Simulation summary

Ti5NbRh4 (P4/mmm) by r²SCAN => energy above the hull (EAH) 50 meV atom⁻¹, cohesive energy (E<sub>coh</sub>) 5.82 eV atom⁻¹, Fermi-level density of states 0.95 per eV per atom, bare Sommerfeld coefficient 22.3 mJ/(mol K²), mass per unit volume 8.11 g cm⁻³